orthorhombic In2Al2N3P [Pmm2, orthorhombic] by rev-vdW-DF2 => cell volume (Z = 1) 121.9 Å³